Within r2SCAN, Nb$_{2}$IrTe$_{4}$ (C2/m, #12) is found to have a cell volume (Z = 2) of 327.0 Å³. Ca$_{5}$Ni$_{6}$Ge$_{6}$ (Im-3m, #229) was studied in r2SCAN, where its cell volume equals 603.8 Å³ and its number of atoms in the cell equals 34. Within r2SCAN+D3(BJ), TaPt$_{2}$Se$_{2}$S$_{3}$Te (Cm, #8) is found to have a cell volume of 383.4 Å³ and a number of atoms in the cell of 18. Within r2SCAN+rVV10, BiGaO$_{2}$ (P-1, #2) is found to have a cell volume (Z = 12) of 800.2 Å³ and a volume per atom of 16.67 Å³. WC-type NbN was studied in MACE-MPA-0 (machine-learned potential), where its cell volume (Z = 1) equals 21.83 Å³. Within MACE-MPA-0 (machine-learned potential), Mg$_{4}$In$_{3}$Al (P4/mmm, #123) is found to have a cell volume of 180.1 Å³ and a number of formula units Z of 1. Within PET-OMAD-S (machine-learned potential), BaTeO$_{3}$ (P2$_{1}$/m, #11) is found to have a cell volume (10 atoms) of 184.6 Å³. Within PBE, Hf (Cmcm) is found to have a cell volume (4 atoms) of 89.76 Å³ and a volume per atom of 22.44 Å³.